Simulation summary

hybrid DFT (HSE06) run on orthorhombic CdZn4Te4Se in Imm2, No. 44, Se 3d5/2 XPS peak finished: binding energy E_B (E_VBM = 0) = 52.91 eV
hybrid DFT (HSE06) run on tetragonal Pb3SnTe4 in P4/mmm, No. 123, Pb 4f7/2 XPS peak finished: binding energy E_B (E_VBM = 0) = 136.21 eV